We ran r²SCAN+rVV10 on BaZnSe2 (P42/m, no. 84) and found that its volume of the unit cell is 278.6 Å³ and its number of formula units Z is 2.
When TlRhF6 (R-3) is calculated with WC, the volume of the unit cell (hexagonal axes, Z = 3) is 331.1 Å³.
When Li2RaSiS4 (I-42m) is calculated with DFT-r2SCAN, the volume of the unit cell (Z = 2) is 366.2 Å³.
We ran DFT-PBEsol on SrMnP2 (P4/nmm) (remark: not the ground state) and found that its volume of the unit cell is 149.3 Å³ and its number of atoms in the cell is 8.
When PdPtAu (P4/nmm) is calculated with DFT-r2SCAN, the volume of the unit cell (6 atoms) is 95.40 Å³ and the volume per atom is 15.90 Å³.
When Cs2Li4Se2S (I4/mmm, no. 139) is calculated with DFT-HSE06, the volume of the unit cell (18 atoms) is 443.5 Å³.
We ran r²SCAN+U on CuCrCl4 (P4/mbm, no. 127) and found that its volume of the unit cell is 366.1 Å³ and its number of formula units Z is 2.
When CaAlCrO4 (Pnma, no. 62) is calculated with DFT-r2SCAN, the volume of the unit cell (Z = 4) is 274.4 Å³.
When BiAl3Te6 (C2/m, no. 12) is calculated with r²SCAN+rVV10, the volume of the unit cell (40 atoms) is 1330 Å³.
When Ba3ScAlO6 (Cmcm, no. 63) is calculated with DFT-PBEsol, the volume of the unit cell is 676.2 Å³ and the number of formula units Z is 4.
We ran r²SCAN+D3(BJ)-ATM on alpha-CO and found that its volume of the unit cell is 168.1 Å³ and its number of formula units Z is 4.
We ran DFT-r2SCAN on NdCuAl (P-62m, no. 189) and found that its volume of the unit cell is 184.0 Å³ and its number of atoms in the cell is 9.
We ran DFT-r2SCAN on Fe3Ge (Pm-3m) and found that its volume of the unit cell (4 atoms) is 49.16 Å³ and its volume per atom is 12.29 Å³.
We ran DFT-r2SCAN on RbNa2As (Fm-3m, no. 225) and found that its volume of the unit cell (16 atoms) is 419.3 Å³ and its volume per atom is 26.20 Å³.
We ran AM05 on MnSiAl (P42/mmc, no. 131) and found that its volume of the unit cell is 84.69 Å³ and its number of atoms in the cell is 6.
We ran DFT-r2SCAN on Pb2STe (Pmc21, no. 26) (remark: doubtful: it relaxed to a cell whose proportions differ from the given one's by over 8%) and found that its volume of the unit cell is 301.4 Å³ and its number of formula units Z is 2.